Computed values

Q: What does r²SCAN give for Cu$_2$O$_5$Sr$_3$ [Immm]?
A: The magnetic moment per formula unit is 0.00 μB.

Q: What does r²SCAN+rVV10 give for Br$_2$Mn [Cm]?
A: The total moment μ$_{tot}$ is 2.50 μB per formula unit.

Task: estimate the r²SCAN result for Li$_2$S$_3$Te [P2$_1$/c].
Answer: magnetic moment 0.00 μB per formula unit

Task: estimate the r²SCAN result for Nb$_4$Ni$_{14}$PbSb$_2$ [I4/mmm].
Answer: magnetic moment per formula unit 0.00 μB

Q: What does r²SCAN give for Ca$_2$Ge$_5$Li$_2$O$_{13}$ [P-1]?
A: The total spin moment is 0.00 μB/formula unit.

Q: What does GGA-PBE give for Br$_3$Cl$_2$Cs$_3$Eu [Pc]?
A: The net moment per formula unit is 7.00 μB.

Q: What does r²SCAN give for CoFeSe$_4$ [P2/m]?
A: The total spin moment is 1.00 μB per formula unit.

Q: What does BLYP give for LiNbO3-type FeO$_3$Ti (remark: not the ground state)?
A: The total spin moment per formula unit is 4.0 μB.

Task: estimate the r²SCAN result for GaYZn [P6$_3$/mmc].
Answer: magnetic moment 0.00 μB/formula unit

Task: estimate the r²SCAN+D4 result for CN$_2$OS$_2$ [P2$_1$/m].
Answer: net magnetic moment 0.00 μB per formula unit

Q: What does r²SCAN give for La$_2$LiO$_6$V [P-1]?
A: The magnetic moment is 0.00 μB per formula unit.

Q: What does r²SCAN give for Fe$_3$Pt$_2$ [I4/mmm]?
A: The magnetic moment is 10.17 μB per formula unit.

Task: estimate the r²SCAN+rVV10 result for CuNiS4 [C2/c].
Answer: magnetic moment 0.87 μB/formula unit

Task: estimate the r²SCAN+U+rVV10 result for GdO$_8$RbW$_2$ [C2/c] (remark: the magnetic order is undecided).
Answer: net magnetic moment 0.00 μB per formula unit

Q: What does HSE06 give for Fe$_2$Se$_9$SnSr$_3$ [P-3m1] (remark: another spin order may be lower)?
A: The magnetic moment is 7.83 μB/formula unit.

Q: What does r²SCAN give for CLaNi$_4$ [P6/mmm]?
A: The total moment μ$_{tot}$ is 0.00 μB per formula unit.

Task: estimate the r²SCAN result for CN$_3$Sn$_4$Zr$_8$ [P-3m1].
Answer: net moment per formula unit 0.00 μB

Q: What does r²SCAN give for P$_2$Si [P-42m]?
A: The total spin moment is 0.00 μB/formula unit.

Q: What does GGA-PBE give for CuFe$_3$ [Pm-3m]?
A: The magnetic moment is 5.99 μB/formula unit.

Task: estimate the r²SCAN result for CoInLa$_2$Zn [P4/mmm].
Answer: magnetic moment per formula unit 0.00 μB

Q: What does r²SCAN give for Rb2LiTlF6 [No. 225]?
A: The magnetic moment is 0.00 μB/formula unit.

Q: What does r²SCAN give for Ba8Ta7O24 [P3m1]?
A: The magnetic moment is 0.00 μB per formula unit.

Q: What does r²SCAN+rVV10 give for MgS$_3$TlY [Cmcm]?
A: The net magnetic moment is 0.00 μB per formula unit.

Q: What does r²SCAN+rVV10 give for O$_{12}$P$_4$RbY [C2/c]?
A: The total magnetic moment is 0.00 μB/formula unit.

Q: What does r²SCAN+U give for Br$_6$KMgU [P-31c]?
A: The magnetic moment is 3.00 μB per formula unit.

Q: What does PBEsol+U+SOC give for CrKO$_8$S$_2$ [P-3]?
A: The magnetic moment is 3.0 μB per formula unit.

Task: estimate the PBE0 result for cubic CsF$_3$Pb.
Answer: magnetic moment 0.00 μB per formula unit

Task: estimate the HSE06 result for O$_{10}$SnSr$_4$Ti$_2$ [Cmce].
Answer: magnetic moment 0.00 μB per formula unit

Q: What does r²SCAN give for CsRbHg [R3m]?
A: The magnetic moment per formula unit is 0.00 μB.

Q: What does rev-vdW-DF2 give for ClMn$_2$Sb [P4mm]?
A: The magnetic moment is 0.00 μB/formula unit.

Q: What does AM05 give for MgCoO2 [Pmmm]?
A: The total moment μ$_{tot}$ is 0.00 μB per formula unit.

Task: estimate the LDA+SOC result for MnPt6Zn [P4/mmm].
Answer: net moment 3.80 μB/formula unit